r2SCAN, harmonic, at constant volume gives Ag2HgSiSe4 in I-42m a constant-volume heat capacity at 298 K (r2SCAN, harmonic approximation) of 188.8 J/(mol K).
PBEsol+DMFT predicts that TiMnS8 in P422 has a γ of 9.58 mJ/(mol K²).
r2SCAN predicts that YCo2Cu in R3m has an energy above the convex hull of 82 meV/atom, a crystal binding energy relative to isolated atoms of 4.45 eV per atom, a DOS at E_F of 0.49 per eV per atom, a bare linear specific-heat coefficient γ_b of 4.60 mJ/(mol K²) and a density of 6.82 g/cm^3.
PBEsol+DMFT predicts that the RhCoZnSn(110) surface in F-43m (slab thickness = 8.6 Å) has a γ of 15.164 mJ/(mol K²).
r2SCAN gives CaMg3In7 in Cmcm an energy above the convex hull of 84 meV/atom, a crystal binding energy relative to isolated atoms of 2.34 eV per atom, a DOS at E_F of 0.36 per eV per atom, a bare linear specific-heat coefficient γ_b of 9.2 mJ/(mol K²) and a density of 5.55 g/cm^3.
r2SCAN gives YSc4Pd5 in P4/mmm an energy above the convex hull of 9 meV/atom, a crystal binding energy relative to isolated atoms of 4.97 eV per atom, a DOS at E_F of 0.52 per eV per atom, a bare linear specific-heat coefficient γ_b of 12.3 mJ/(mol K²) and a density of 7.17 g/cm^3.
r2SCAN gives Nb2MoRu in P4/mmm an entropy S at T = 298.15 K of 118.08 J/(mol K).
PBEsol+DMFT gives YCo2Ge2 in Fmmm a γ of 9.740 mJ/(mol K²).